Simulation summary

- Mg₂GeZnO₄ (Pmm2, #25): DFT-r2SCAN unit-cell volume (8 atoms) 89.23 Å³
- magnesium manganese orthosilicate (Pc, #7): DFT-PBE cell volume 187.7 Å³, number of atoms in the cell 14
- V2Ru3FeGa2 (Pn-3m): DFT-PBE cell volume (16 atoms) 211.8 Å³
- cubic lanthanum sesquioxide: SevenNet-l3i5+D3(BJ) (machine-learned potential) unit-cell volume (Z = 16) 1456 Å³
- YTa₃C₄ (P4/mmm, #123): DFT-r2SCAN volume of the unit cell 96.16 Å³, number of formula units Z 1
- SrAc₂O₄ (I4̄2d, #122): DFT-r2SCAN unit cell volume (28 atoms) 467.0 Å³
- Ba₅Ga₆ (Cmmm, #65): DFT-r2SCAN cell volume V (Z = 2) 745.4 Å³, volume per atom 33.88 Å³
- tetragonal bismuth(III) oxychloride: MACE-MPA-0+D3(BJ) (machine-learned potential) cell volume (Z = 2) 111.5 Å³
- Ba₂TaRuO₆ (P4/mmm, #123): DFT-PBEsol volume of the conventional unit cell (10 atoms) 131.1 Å³
- Ba₂CaMoO₆ (C2/m, #12): PET-OMat-S (machine-learned potential) cell volume (Z = 2) 304.5 Å³
- TaSiCSn (Pmm2, #25): DFT-r2SCAN unit cell volume (Z = 2) 138.6 Å³
- SnGe₇Si₄ (P3m1, #156): BLYP unit cell volume 299.6 Å³, number of formula units Z 1
- CsCaP (P-62m): PET-MAD-S 1.6+D3(BJ) (machine-learned potential) unit cell volume (Z = 3) 288.8 Å³, volume per atom 32.09 Å³
- Sr4ZnIr3O12 (P-1): DFT-r2SCAN unit cell volume 246.0 Å³, number of atoms in the cell 20
- Mg₃Cd (P6₃/mmc, #194): CHGNet 0.3.0 (machine-learned potential) volume of the conventional unit cell 176.3 Å³, number of atoms in the cell 8
- Nb3Co4B7 (Cmcm): r2SCAN+rVV10 unit-cell volume (Z = 4) 512.4 Å³
- ZrTi₃O₈ (C222, #21): SevenNet-l3i5+D3(BJ) (machine-learned potential) unit-cell volume 295.6 Å³, number of atoms in the cell 24, volume per atom 12.32 Å³
- Ni₂Cu₃Al₅ (Cm, #8): DFT-r2SCAN volume of the conventional unit cell 264.1 Å³, number of formula units Z 2
- Fe3Co4Ga (P4/mmm): DFT-r2SCAN unit-cell volume (8 atoms) 91.76 Å³
- Ni₈In (I4/mmm, #139): PET-OMat-S (machine-learned potential) unit cell volume (18 atoms) 211.2 Å³
- PbAl₂TiO₆ (R32, #155): SevenNet-l3i5 (machine-learned potential) unit cell volume (hexagonal axes, 30 atoms) 314.8 Å³
- Rb₂SnCl₂I₄ (C2/m, #12): DFT-PBEsol volume of the conventional unit cell 675.9 Å³, number of formula units Z 2
- Cd₈S₆TeSe (Pm, #6): DFT (LDA) unit-cell volume 412.6 Å³, number of formula units Z 1
- Mg8Cu2AlZn (P422): HISS cell volume V (Z = 1) 232.6 Å³
- geikielite (magnesium titanium trioxide): HSEsol cell volume V (hexagonal axes, 30 atoms) 299.1 Å³
- CoV (Pm3̄m, #221): DFT-r2SCAN unit-cell volume (2 atoms) 24.10 Å³, volume per atom 12.05 Å³
- Sc₆CrS₈ (I4/mmm, #139): r2SCAN+rVV10 unit cell volume (30 atoms) 550.8 Å³
- Ti₅Sn (Cmmm, #65): DFT-HSE06 volume of the unit cell 212.3 Å³, number of formula units Z 2
- Ca₃Fe₂W₂O₁₂ (Pm, #6): r2SCAN+U cell volume (Z = 1) 227.2 Å³, volume per atom 11.96 Å³
- Zn2BeO3 (Cmc21): r2SCANh unit-cell volume 234.5 Å³, number of atoms in the cell 24, volume per atom 9.770 Å³
- BaAlAu₂Ga (I4̄m2, #119): AM05 unit cell volume 224.6 Å³, number of atoms in the cell 10, volume per atom 22.46 Å³
- VZnCd2Ga3 (C2/m): SevenNet-l3i5 (machine-learned potential) cell volume V (Z = 2) 255.3 Å³